{"compound": "TbMn4Al8", "space_group": "I4/mmm", "method": "r²SCAN", "largest spin moment within a sphere without 4f moments [μB]": 2.75, "best other order less best altermagnet [meV per magnetic atom]": -66}
{"compound": "Co1 Dy1 Ga1", "space_group": "Pnma", "method": "r²SCAN", "largest spin moment within a sphere without 4f moments [μB]": 1.42, "mean spin splitting in the top 1 eV of filled states [eV]": 0.044, "mean spin splitting in the bottom 1 eV of empty states [eV]": 0.062, "largest spin polarisation of a current [%]": 16, "best other order less best altermagnet [meV per magnetic atom]": 19}